Simulation summary

Within PBEsol, PtNi2PdGe2Si2 in Pm, monoclinic is found to have a unit-cell volume (8 atoms) of 111.5 Å³.
Within PBEsol, Ti2GeN in R-3m, rhombohedral is found to have a unit-cell volume (hexagonal axes) of 152.2 Å³ and a number of formula units Z of 3.
BaYAs in I4/mmm, tetragonal was studied in PBE, where its unit-cell volume (12 atoms) equals 345.0 Å³ and its volume per atom equals 28.75 Å³.
Within r2SCAN+D3(BJ), YRh3C in Pm-3m, cubic is found to have a unit-cell volume (Z = 1) of 70.62 Å³.
Within r2SCAN0, Cs2NaAl3F12 in P4332, cubic is found to have a unit-cell volume (Z = 4) of 1018 Å³.
KUCuS3 in Cmcm, orthorhombic was studied in r2SCAN, where its unit-cell volume equals 573.6 Å³, its number of formula units Z equals 4 and its volume per atom equals 23.90 Å³.
Within PET-OMAD-S+D3(BJ) (machine-learned potential), Ag2LiSbSe4 in I-42m, tetragonal is found to have a unit-cell volume of 400.7 Å³ and a number of formula units Z of 2.
Au4MoTe4 in P3, trigonal was studied in r2SCAN+rVV10, where its unit-cell volume (72 atoms) equals 1719 Å³.